Simulation summary

Formula	Space group	Theory	Remark	Energy of formation [eV/atom]
Hf2AuZn2	P4/mbm, No. 127	r2SCAN	-	-0.38
BaAg2As2	I4/mmm, No. 139	r2SCAN	-	-0.58
ordered Hg0.2Cd0.8Se	R3m, No. 160	r²SCAN+rVV10	-	-0.62
Mg8Pt2Bi3	Cmmm, No. 65	BLYP	doubtful: it includes the strain energy of another functional's geometry	-0.45